First-principles data

We ran r2SCAN on Ni2WAl (Fm-3m) and found that its unit cell volume (Z = 4) is 201.4 Å³.

When Hg5Te2I2 (C2/m) is calculated with rev-vdW-DF2, the volume of the conventional unit cell (18 atoms) is 684.2 Å³.